First-principles data

According to r²SCAN, Sr3Al4O9 (P-1) (at 600 K) has a lattice thermal conductivity (a) of 1.6 W/(m K), a lattice thermal conductivity (b) of 2.0 W/(m K) and a lattice thermal conductivity (c) of 2.2 W/(m K).